Simulation summary

PtThGe (space group F-43m, no. 216)
functional: r²SCAN
unit cell volume: 281.3 Å³
number of formula units Z: 4